Calculated properties

Within PET-OMat-S (machine-learned potential), orthorhombic CoCuAl₂ in Pmc2₁ is found to have a wavenumber of the lowest-lying optical phonon at the Brillouin zone centre (negative if imaginary) of 84.10 cm⁻¹. Within HSE06, rhombohedral K₃TaSeTe₃ in R3m (+0.8% uniaxial deformation along [1-100]) is found to have a wavenumber of the lowest-lying optical phonon at the Brillouin zone centre (negative if imaginary) of 43.47 cm⁻¹. Within r²SCAN, rhombohedral In₂Al₃P₂Sb₃ in R3m is found to have a wavenumber of the lowest-lying optical phonon at the Brillouin zone centre (negative if imaginary) of 31.31 cm⁻¹. GaSnO2 in R-3m was studied in PBEsol, where its wavenumber of the lowest-lying optical phonon at the Brillouin zone centre (negative if imaginary) equals 54.49 cm⁻¹, its ab-plane electron-phonon resistivity at 300 K equals 5.177 μΩ-cm, its 300 K lattice-scattering resistivity along c equals 57.95 μΩ-cm, its electron-phonon coupling constant λ equals 0.340 and its electron mean free path λ (300 K) equals 23.84 nm. Within PET-MAD-S 1.6+D3(BJ) (machine-learned potential), triclinic C₆H₂₂Br₄N₂Sn in P-1 is found to have a wavenumber of the lowest-lying optical phonon at the Brillouin zone centre (negative if imaginary) of 31.76 cm⁻¹. triclinic Cd₂PbS₂Se in P1 (lattice parameters set to Cd₂HgS₂Se values) was studied in HSE06, where its wavenumber of the lowest-lying optical phonon at the Brillouin zone centre (negative if imaginary) equals 27.21 cm⁻¹. AgAlTe2 in P42/m was studied in vdW-DF3-opt1, where its wavenumber of the lowest-lying optical phonon at the Brillouin zone centre (negative if imaginary) equals 14.11 cm⁻¹. Within SOGGA, TiTaNbAl in F-43m is found to have a wavenumber of the lowest-lying optical phonon at the Brillouin zone centre (negative if imaginary) of 142.7 cm⁻¹. Within r²SCAN, cubic Lu₂CuAu in Fm-3m is found to have a wavenumber of the lowest-lying optical phonon at the Brillouin zone centre (negative if imaginary) of 66.36 cm⁻¹. rhombohedral Mg₃ZnS₃Te in R3m (lattice parameters set to Cd₃ZnS₃Te values) was studied in PBEsol, where its wavenumber of the lowest-lying optical phonon at the Brillouin zone centre (negative if imaginary) equals 79.42 cm⁻¹. Within r²SCAN, rhombohedral Ti₂Pd₂GeSi in R3m is found to have a wavenumber of the lowest-lying optical phonon at the Brillouin zone centre (negative if imaginary) of 65.44 cm⁻¹, an orientationally averaged electronic relative permittivity ε_r,∞ of 19.54 and a static refractive index n(0) averaged over directions of 4.420. tetragonal Mn₄GaC in I422 was studied in SevenNet-l3i5 (machine-learned potential) (remark: not the ground state; doubtful: it relaxed to a cell whose proportions differ from the given one's by over 8%), where its wavenumber of the lowest-lying optical phonon at the Brillouin zone centre (negative if imaginary) equals -129.6 cm⁻¹. Ba2IrZnN in P4/mmm was studied in rev-vdW-DF2, where its wavenumber of the lowest-lying optical phonon at the Brillouin zone centre (negative if imaginary) equals 20.42 cm⁻¹. double perovskite NaLa₂TaO₆ (+2% uniaxial deformation along [100]) was studied in PBEsol, where its wavenumber of the lowest-lying optical phonon at the Brillouin zone centre (negative if imaginary) equals 55.10 cm⁻¹, its orientationally averaged electronic relative permittivity ε_r,∞ equals 4.565 and its static refractive index n(0) averaged over directions equals 2.137. Within rVV10, trigonal TiSn₃S₄Se₄ in P3m1 is found to have a wavenumber of the lowest-lying optical phonon at the Brillouin zone centre (negative if imaginary) of 39.96 cm⁻¹. monoclinic LuScIn₄S₈ in C2/m was studied in r²SCAN, where its wavenumber of the lowest-lying optical phonon at the Brillouin zone centre (negative if imaginary) equals 50.11 cm⁻¹.